First-principles data

r2SCAN+rVV10 predicts that Ba2SiAsP (Pmmn) has an ε″ (interband, 3 eV) of 7.1 and an ε″ (interband, 5 eV) of 6.6.
DFT-r2SCAN predicts that Y6ZnSe3S2 (C2/m) has an ε″ (interband, 0.5 eV) of 25, an ε″ (interband, 0.75 eV) of 21, an ε″ (interband, 1 eV) of 22, an ε″ (interband, 1.25 eV) of 18, an ε″ (interband, 1.5 eV) of 13 and an ε″ (interband, 2 eV) of 7.8.
DFT-r2SCAN predicts that delta-InNi has an ε″ (interband, 0.5 eV) of 0.34, an ε″ (interband, 0.75 eV) of 0.42, an ε″ (interband, 1 eV) of 2.2, an ε″ (interband, 1.25 eV) of 4.4, an ε″ (interband, 1.5 eV) of 6.6 and an ε″ (interband, 2 eV) of 14.
DFT-r2SCAN gives Pd4PtZn3 (Pmmm) an ε″ (interband, 3 eV) of 10 and an ε″ (interband, 5 eV) of 5.6.
DFT-r2SCAN predicts that Ni₇SbP₂ (I4/mmm, tetragonal) has an ε″ (interband, 3 eV) of 10 and an ε″ (interband, 5 eV) of 6.7.
DFT-r2SCAN predicts that Rh₄YLaGe₄ (P4/mmm, tetragonal) has an ε″ (interband, 0.5 eV) of 53, an ε″ (interband, 0.75 eV) of 33, an ε″ (interband, 1 eV) of 30, an ε″ (interband, 1.25 eV) of 22, an ε″ (interband, 1.5 eV) of 18 and an ε″ (interband, 2 eV) of 16.
DFT-r2SCAN gives AuHf₄Si₄ (C2/m, monoclinic) an ε″ (interband, 0.5 eV) of 28, an ε″ (interband, 0.75 eV) of 34, an ε″ (interband, 1 eV) of 35, an ε″ (interband, 1.25 eV) of 32, an ε″ (interband, 1.5 eV) of 25 and an ε″ (interband, 2 eV) of 19.
DFT-r2SCAN gives NiAsP (P2₁3, cubic) an ε″ (interband, 3 eV) of 32 and an ε″ (interband, 5 eV) of 9.2.
DFT-r2SCAN predicts that Cu₆SrP₂ (P4/mmm, tetragonal) has an ε″ (interband, 3 eV) of 8.1 and an ε″ (interband, 5 eV) of 6.1.
DFT-r2SCAN gives Ta2NbRu3 (Pmma) an ε″ (interband, 3 eV) of 30 and an ε″ (interband, 5 eV) of 16.
DFT-r2SCAN predicts that HfPt6Cu5 (Cmmm) has an ε″ (interband, 0.5 eV) of 75, an ε″ (interband, 0.75 eV) of 44, an ε″ (interband, 1 eV) of 37, an ε″ (interband, 1.25 eV) of 28, an ε″ (interband, 1.5 eV) of 25 and an ε″ (interband, 2 eV) of 18.
DFT-r2SCAN predicts that PtSmAs (P6₃/mmc, hexagonal) has an ε″ (interband, 0.5 eV) of 10, an ε″ (interband, 0.75 eV) of 33, an ε″ (interband, 1 eV) of 20, an ε″ (interband, 1.25 eV) of 23, an ε″ (interband, 1.5 eV) of 19 and an ε″ (interband, 2 eV) of 15.
DFT-r2SCAN gives CaLa2Ag9 (R-3m) an ε″ (interband, 0.5 eV) of 111, an ε″ (interband, 0.75 eV) of 68, an ε″ (interband, 1 eV) of 44, an ε″ (interband, 1.25 eV) of 36, an ε″ (interband, 1.5 eV) of 24 and an ε″ (interband, 2 eV) of 12.
r2SCAN+rVV10 gives Sn₆AsSe₃S₂ (C2/m, monoclinic) an ε″ (interband, 0.5 eV) of 19, an ε″ (interband, 0.75 eV) of 7.7, an ε″ (interband, 1 eV) of 9.0, an ε″ (interband, 1.25 eV) of 16, an ε″ (interband, 1.5 eV) of 24 and an ε″ (interband, 2 eV) of 36.
DFT-r2SCAN predicts that PdZr₃N (Cmcm, orthorhombic) has an ε″ (interband, 3 eV) of 8.8 and an ε″ (interband, 5 eV) of 9.2.
DFT-r2SCAN predicts that Pd₄B (C2/c, monoclinic) has an ε″ (interband, 3 eV) of 9.5 and an ε″ (interband, 5 eV) of 5.8.